Within HSE06, tetragonal MoPd₄ [I4/m, #87] is found to have a lowest zone-center optical phonon frequency (negative if imaginary) of 137.8 cm^-1.